Calculated properties

Crystal	Space group	Theory	Formation energy [eV/atom]	expt.
cubic strontium chloride	-	vdW-DF3-opt1	-2.8	formation enthalpy -2.864 eV/atom (cubic, 298 K)
C16H18ClN3O	#2	r2SCAN+rVV10	-0.1	-
V3C2	Cmcm	r²SCAN	-0.6	-
zirconium lead oxide (Zr3PbO8)	#121	PBEsol	-2.8	-
RuPt2	P-3m1	PBEsol	0.0	-
Cd2OTe	#122	TM	-0.6	-
Y4SbAs2P	#10	r2SCAN+rVV10	-1.7	-
Li7Zn4InSi4S16	#3	r²SCAN	-1.0	-